Simulation summary

Compound; Space group; Theory; hot-electron lifetime at 2 eV (G0W0) [fs]; Electron λ_inel (2 eV, G₀W₀) [nm]; Electron λ_inel (5 eV, G₀W₀) [nm]; hot-hole lifetime at 2 eV (G0W0) [fs]; G0W0 hole inelastic mean free path at 2 eV [nm]
NbMo; Pm-3m; G₀W₀@r2SCAN; 16.1; 10.1; 1.3; 5.7; 2.2